First-principles data

| Formula | Space group | System | Functional | Remark | Magnetization M [μB/atom] |
|---|---|---|---|---|---|
| cubic gallium vanadate | No. 220 | - | r2SCAN | - | 0.00 |
| AsCV2 MAX phase | - | - | vdW-DF2 | - | 0.00 |
| CdZn2O3 | Cc | - | r2SCAN | - | 0.00 |
| triclinic Ni3Si2Zn | No. 1 | - | r2SCAN | - | 0.00 |
| SrNi2(AsO4)2 | R-3 | - | r²SCAN+U | - | 0.00 |
| Ag5TeO5 | C2/m | - | r2SCAN | - | 0.00 |
| monoclinic potassium tetrachloromanganate(II) | No. 14 | - | r²SCAN+U+rVV10 | - | 0.71 |
| CrVSe5 | P21/m | - | r²SCAN+rVV10 | - | 0.00 |
| Cr2CoAl3 | P4/mmm | - | LDA | not the ground state | 0.86 |
| Co2NiIr3 | Cmmm | - | r2SCAN | - | 0.14 |
| monoclinic F4FeLi | No. 15 | - | r²SCAN+U | - | 0.00 |
| spinel Gd2MgSe4 | - | - | r²SCAN+rVV10 | - | 0.00 |
| ZnBe3Se4 | P-43m | - | r2SCAN | - | 0.00 |
| Mg2Al3Si5 | P4/mmm | - | r2SCAN | - | 0.00 |
| triclinic Cr2EuF12 | No. 2 | - | r²SCAN+U+rVV10 | - | 0.60 |
| cubic Ga8Lu3Os3Sb | No. 221 | - | r²SCAN0 | - | 0.00 |
| wolframite-type nickel molybdate | - | - | r²SCAN+U | - | 0.00 |
| orthorhombic BiZr2 | No. 63 | - | r2SCAN | - | 0.17 |
| monoclinic Cr3GaN | No. 11 | - | r2SCAN | - | 0.00 |
| YLuCr2O8 | I-4m2 | 1 + 1 superlattice | vdW-DF-cx | - | 0.16 |
| orthorhombic ordered Hf0.5Ti0.5O2 | No. 65 | - | r2SCAN | - | 0.00 |
| B2 MnRh | - | - | SCAN+rVV10 | - | 2.07 |
| tetragonal AgHf2Sc2 | No. 139 | - | r2SCAN | - | 0.26 |
| monoclinic sodium manganese dioxide | No. 14 | - | r²SCAN+U | - | 0.00 |